First-principles data

Calculations on WMo2Se2S4 (P3m1) with r2SCAN+rVV10 yield a ΔE(VB1–VB2) of 0.11 eV.
With r2SCAN+rVV10, we obtain for trigonal GaGeAsSe (P3m1) a ΔE(VB1–VB2) of 0.89 eV.